Computed values

[DFT-r2SCAN] GaBiCs2I6 in Fm-3m: total magnetic moment = 0.00 μB per formula unit
[r2SCANh] Zn2SrN2 in P-3m1: magnetic moment = 0.00 μB per formula unit
[DFT-r2SCAN] WRe in Pm-3m: net magnetic moment = 0.00 μB per formula unit
[r2SCAN+rVV10] Ga3Ti2 in P4/m: total magnetic moment = 0.00 μB/formula unit
[DFT-PBEsol] NiPdFe in C2/m: net magnetic moment = 3.69 μB per formula unit
[DFT (LDA)] FeZnLiO3 in C2: total spin moment per formula unit = 0.00 μB
[DFT-r2SCAN] PdSO4 in C2/c: magnetic moment = 0.00 μB per formula unit
[DFT (LDA)] RuSrO3 in P4/mmm: total magnetic moment = 0.00 μB per formula unit
[DFT-r2SCAN] PdBe2Se3 in P4_2/mmc: magnetic moment = 0.00 μB per formula unit
[DFT-PBEsol] RuCu3Ni2 in P3m1 (remark: another spin order may be lower): total magnetic moment = 1.03 μB per formula unit
[HSE06+D3] AsP3S6 in P2_1/m: total spin moment = 0.00 μB/formula unit
[r2SCAN+U] FeF2 in Pbca: net moment per formula unit = 0.00 μB
[HSEsol] Al8NiAg7Te15I in P1: net magnetic moment = 0.00 μB/formula unit
[DFT-r2SCAN] AgZn2AlTe4 in Pmn21: total spin moment per formula unit = 0.00 μB
[DFT-r2SCAN] Pb2GaIn in P4/nmm: magnetic moment per formula unit = 0.00 μB
[DFT-r2SCAN] Ti3LiS4 in P-3m1: magnetic moment per formula unit = 0.00 μB
[DFT-r2SCAN] In2Co3 in P-3m1 (remark: another spin order may be lower): magnetic moment = 5.07 μB per formula unit
[DFT (LDA)] Ir6CrHf in P4/mmm: net moment = 0.34 μB per formula unit
[DFT-r2SCAN] Sc4SiTe3 in P2/c: total magnetic moment = 0.00 μB/formula unit
[DFT-r2SCAN] Cu7Be4Zn3 in P4/mmm: net moment = 0.00 μB per formula unit
[DFT-r2SCAN] Ag2LuSi2 in I4/mmm: magnetic moment per formula unit = 0.00 μB
[DFT-r2SCAN] Ga8Rh7 in Pm-3m: total spin moment = 0.00 μB/formula unit
[DFT-r2SCAN] Tl2MoNaF6 in Fm-3m: total spin moment per formula unit = 3.0 μB
[DFT-r2SCAN] NiFeSi in Pnma: magnetic moment = 0.00 μB per formula unit
[LAK] FeMgO3 in R-3 (remark: other calculations of this phase find no net moment): net moment per formula unit = 2.0 μB
[revPBE+D3] Eu3Sb4S9 in Pnma: net moment per formula unit = 20.63 μB
[LAK] NbVO4 in I4_1md: total magnetic moment per formula unit = 2.00 μB
[DFT-r2SCAN] Ti2BC in P-3m1: total magnetic moment = 0.00 μB per formula unit
[DFT-PBEsol] Ni9Sn in P4/mmm (remark: the magnetic order is undecided): total magnetic moment per formula unit = 3.77 μB
[r2SCAN+rVV10] CdBaK2P2 in Pmc2_1: magnetic moment = 0.00 μB/formula unit
[r2SCAN+rVV10] IrZr3 in I-42m (remark: the magnetic order is undecided): magnetic moment = 0.21 μB per formula unit
[DFT-HSE06] HgBi2O6 in P-31m: net moment = 0.00 μB per formula unit